Simulation summary

| Formula | Space group | Theory | Remark | Result |
|---|---|---|---|---|
| VOF3 | P2_1/c | PBE+D3(BJ) | - | volume of the unit cell 278.8 Å³; number of formula units Z 4 |
| KCl·H2O | Pmma | r²SCAN+rVV10 | - | volume of the unit cell (Z = 2) 181.1 Å³ |
| Y4Si3 | I-43d | r²SCAN | - | cell volume (28 atoms) 680.1 Å³; volume per atom 24.29 Å³ |
| La2MgSnTe6 | Pmm2 | r²SCAN+rVV10 | - | unit-cell volume 2582 Å³; number of formula units Z 8; volume per atom 32.28 Å³ |
| CdIn2PbAs4 | I-42m | SG4 | - | cell volume 460.6 Å³; number of atoms in the cell 16; volume per atom 28.79 Å³ |
| TaNiSb | P63/mmc | PET-OMat-S (machine-learned potential) | - | unit-cell volume 99.08 Å³; number of formula units Z 2; volume per atom 16.51 Å³ |
| YScGe2 | Amm2 | r²SCAN+rVV10 | - | unit cell volume 166.3 Å³; number of atoms in the cell 8 |
| LuAgCu4S4 | Pc | HSE06 | - | cell volume V (Z = 2) 357.8 Å³ |
| Al2InGaAsSb3 | Amm2 | PBEsol | - | unit cell volume 459.9 Å³; number of formula units Z 2 |
| Ag9Cu | P4/mmm | GFN1-xTB (tight binding) | - | unit cell volume 183.7 Å³; number of formula units Z 1 |
| Nb3VO10 | P1 | PBEsol | - | cell volume V 161.6 Å³; number of atoms in the cell 14 |
| Nb2O5 | Pmm2 | PBEsol | - | unit-cell volume (14 atoms) 172.2 Å³ |
| Sb2Ga2YN5 | I-4m2 | PET-OMAD-S (machine-learned potential) | - | cell volume 302.5 Å³; number of atoms in the cell 20 |
| Fe8Co2Si | C2/m | PBEsol | - | unit cell volume 238.6 Å³; number of formula units Z 2; volume per atom 10.85 Å³ |
| ZrMo | Pm-3m | r²SCAN | - | unit cell volume 37.04 Å³; number of atoms in the cell 2 |
| InGa7Se7S | P3m1 | PBE+D3(BJ) | - | volume of the unit cell 398.0 Å³; number of formula units Z 1; volume per atom 24.87 Å³ |
| Au2SiS3 | Cmc2_1 | r²SCAN+D3(BJ)-ATM | - | cell volume (Z = 4) 544.7 Å³ |
| YPd2In5 | Immm | r²SCAN | - | conventional cell volume (16 atoms) 355.0 Å³ |
| FrTaB2O6 | Pmn2_1 | r²SCAN | - | cell volume V (Z = 2) 295.6 Å³; volume per atom 14.78 Å³ |
| In3GaSe4 | P3m1 | r²SCAN+D3(BJ) | - | unit cell volume (8 atoms) 226.1 Å³; volume per atom 28.26 Å³ |
| RhCo6Pd | P-6m2 | vdW-DF2 | - | unit-cell volume (8 atoms) 103.1 Å³; volume per atom 12.89 Å³ |
| TiSi2O6 | C2 | rev-vdW-DF2 | - | conventional cell volume 252.3 Å³; number of formula units Z 2 |
| YIn2GaN4 | Pmm2 | MACE-MPA-0 (machine-learned potential) | - | unit cell volume 102.3 Å³; number of formula units Z 1 |
| SrAlInS4 | Ama2 | PBE | - | volume of the conventional unit cell 711.9 Å³; number of formula units Z 4; volume per atom 25.43 Å³ |
| GeSi3O8 | C2 | PBEsol | - | conventional cell volume 349.0 Å³; number of formula units Z 2 |
| FeZn6 | Fm-3m | r²SCAN | - | unit cell volume 405.2 Å³; number of formula units Z 4 |
| Ti4Fe3Ir | Im-3m | r²SCAN | - | unit-cell volume (16 atoms) 222.1 Å³ |
| HfNb3C3Si | R3m | r²SCAN | - | cell volume (hexagonal axes) 313.0 Å³; number of formula units Z 3 |
| beta-LaYbS3 | - | PBEsol | doubtful: two programs disagree under PBEsol | conventional cell volume (Z = 4) 457.4 Å³; volume per atom 22.87 Å³ |
| Ca2TaVO6 | P2_1/c | r²SCAN+U | - | unit-cell volume (Z = 2) 233.2 Å³; volume per atom 11.66 Å³ |
| VTaO4 | Cmmm | PW91 | - | unit cell volume 134.7 Å³; number of formula units Z 2 |
| L12 VAl3 | Pm-3m | r²SCAN | - | unit cell volume 60.16 Å³; number of formula units Z 1; volume per atom 15.04 Å³ |